Calculated properties

Calculations on CsSbTeO6 (space group Imma, no. 74) (temperature: 300, bands: hse06, carriers: electrons, doping: 19) with strained cells' stresses (r²SCAN) yield a P-wave modulus M as provided to AMSET of 251 GPa. Calculations on CdSbP (space group P41212, no. 92) (temperature: 600, bands: hse06, carriers: electrons, doping: 19) with strained cells' stresses (r²SCAN) yield a P-wave modulus M as provided to AMSET of 75 GPa.